DFT results

r²SCAN gives Y2Cu4ZnSi3 [P-4m2, No. 115] an electron occupation of the 4d subshell per yttrium atom of 2.3, a centroid of the occupied Y 4d PDOS (E_F = 0) of -2.61 eV, an electron occupation of the 3d subshell per copper atom of 9.7, a centroid of the occupied Cu 3d PDOS (E_F = 0) of -3.77 eV, an electron occupation of the 3d subshell per zinc atom of 9.9 and a centroid of the occupied Zn 3d PDOS (E_F = 0) of -7.52 eV.